DFT results

Ti6RhGa (space group Pm-3)
functional: r²SCAN
volume of the conventional unit cell (8 atoms): 128.0 Å³

NbWS4 (space group P-6m2)
functional: GFN1-xTB (tight binding)
volume of the conventional unit cell: 100.8 Å³
number of atoms in the cell: 6